Calculated properties

Compound, Symmetry, Functional, Entropy of lattice vibrations at 50 K [J/(mol K)], Entropy of lattice vibrations at 100 K [J/(mol K)], Entropy of lattice vibrations at 200 K [J/(mol K)], Entropy of lattice vibrations at 298 K [J/(mol K)], Entropy of lattice vibrations at 600 K [J/(mol K)], Entropy of lattice vibrations at 1000 K [J/(mol K)]
orthorhombic Hf(SO4)2, Pnma, DFT-r2SCAN, 14, 50, 120, 182, 323, 449
triclinic MgSe2O7, P-1, DFT-r2SCAN, 19, 59, 136, 201, 342, 461